1. Ti2FeNiPt2Ga2 in P-4m2: r²SCAN magnitude of the Ga quadrupole coupling constant 3.14 MHz, Ga NQR frequency ν_NQR (highest line) 1.68 MHz
2. Cs2OsO2F4 in C2/m: DD-r2SCANH calculated VBM–CBM gap 5.62 eV
3. ZnFeHf2 in P4/mmm: r²SCAN average Bader volume of Hf 15.4 Å³, average Bader volume of Fe 18.7 Å³, average Bader volume of Zn 18.1 Å³
4. Ba3As2O in Pbam, at 300 K: r2SCAN+rVV10 κ_ph 0.98 W m-1 K-1, lattice thermal conductivity κ_l in the absence of isotopic disorder 0.99 W m-1 K-1, phonon thermal conductivity κ_ph in grains of size 100 nm 0.87 W m-1 K-1, lattice heat diffusivity 0.71 mm²/s, C_V 1.39 MJ/(m³ K), heat-capacity-weighted anharmonic linewidth (% of frequency) 3.6
5. aragonite CaCO3 in Pnma: r²SCAN VB1–VB2 splitting 0.00 eV
6. In3Ga3P5As in P3m1: PET-OMat-S (machine-learned potential) (remark: without LO-TO splitting) top zone-centre optical mode 355 1/cm
7. cadmium hexafluorozirconate in Cmme: SevenNet-0+D3(BJ) (machine-learned potential) V/N 13.0 Å3/atom
8. lithium calcium germanate in I-42m, point defect Ge_Li: HSE (3+/+) level relative to the valence band maximum 2.77 eV, (3+/+) level's depth below the conduction band minimum 3.41 eV, (+/0) level relative to the valence band maximum 5.01 eV, (+/0) level's depth below the conduction band minimum 1.17 eV, (2-/3-) level relative to the valence band maximum 5.62 eV, (2-/3-) level's depth below the conduction band minimum 0.56 eV
9. palladosilicide (dipalladium silicide), isolated Al solute atom: r²SCAN (remark: it replaces Si; with a chemical potential of -1.28 eV for the replaced atom) ΔH_sol (elemental solute reference) -1.76 eV
10. Be2Zr5ScB10 in P2/m: r²SCAN magnetic moment 0.00 μB/atom
11. C13H11BrN2O3S in P2_1: r2SCAN+rVV10 VB1–VB2 splitting 0.00 eV
12. Zr6Co4AgAu in I4/mmm: LDA ΔE_f -0.33 eV/atom